Calculated properties

| Compound | Space group | Case | Method | Remark | Result | experimental value |
|---|---|---|---|---|---|---|
| SbGa3Se4Te2 | Cm | - | GGA-PBEsol | - | mean electron effective mass 0.46 electron masses | - |
| Li2HfCl6 | P-31c | - | r2SCAN+rVV10 | - | electron density of states mass 12 m_e; effective density of conduction states at 300 K 1e+21 per cm³; distance to the next conduction band 0.00 eV; hole mass 1.7 m_e; hole density of states mass 3.5 m_e; effective density of valence states at 300 K 1.7e+20 per cm³ | - |
| CoAsS (cobalt sulfarsenide) | Pmn2₁, orthorhombic | selenium replacing sulfur, in the growth that favours it most | r2SCAN with HSE06 band edges | - | formation energy with Fermi level in mid gap 0.05 eV | - |
| Pb2MgWO6 | Fm-3m | - | r²SCAN | - | mean Bader charge (Pb) 1.47 e; mean Bader charge (Mg) 1.77 e; mean Bader charge (W) 3.13 e; mean Bader charge (O) -1.30 e | - |
| C₁₁H₈BrN₃O | P-1, triclinic | - | r2SCAN+rVV10 | - | electron density of states mass 8.2 m_e; effective density of conduction states at 300 K 5.9e+20 per cm³; distance to the next conduction band 0.03 eV; hole mass 4.6 m_e; hole density of states mass 4.1 m_e; effective density of valence states at 300 K 2.1e+20 per cm³ | - |
| Sc₆BBi₂ | Fm-3m, cubic | - | r²SCAN | - | absorption of a small sphere in water (400 to 700 nm) 14 μm²/μm³; absorption of a small sphere in water (700 to 1350 nm) 6.3 μm²/μm³ | - |
| Y4Rh9Si5 | R-3m | (10-17) surface | r²SCAN | - | work function 3.73 eV | - |
| rock-salt CsH | Fm-3m | electrons | r2SCAN+SOC | - | Seebeck coefficient at 300 K (doping 1e+18 per cm³) -515 μV/K; Seebeck coefficient at 300 K (doping 1e+19 per cm³) -319 μV/K; Seebeck coefficient at 300 K (doping 1e+20 per cm³) -140 μV/K; Seebeck coefficient at 300 K (doping 1e+21 per cm³) -37 μV/K | - |
| CoRh₂PtAl₄ | R-3m, rhombohedral | - | r²SCAN | - | magnetisation 0.18 T; spin polarisation at Fermi level 33 % | - |
| Sc2Mg3Co3 | R-3m | - | r²SCAN | - | largest atomic moment 1.45 μB; magnetisation 0.15 T; size of the spin polarisation at Fermi level 19 %; lead of parallel spins over the best other order 19 meV per magnetic atom | - |
| CsTi3O(PO4)(P2O7)2 | Cm | - | r²SCAN | signs depend on the cell's orientation | piezoelectric strain coefficient (d11) -0.9 pC/N; piezoelectric strain coefficient (d12) 0.8 pC/N; piezoelectric strain coefficient (d13) -0.2 pC/N; piezoelectric strain coefficient (d15) -1.4 pC/N; piezoelectric strain coefficient (d24) -8.2 pC/N; piezoelectric strain coefficient (d26) 0.8 pC/N | - |
| Pd₄Si | P4/nbm, tetragonal | - | r²SCAN | - | lattice constant a 5.543 Å; lattice constant c 4.890 Å; density 10.03 g/cm³; mean distance to the nearest neighbour 2.412 Å; shortest distance between two atoms 2.412 Å | Pd4Si (amorphous): density = 10.25 g/cm³ |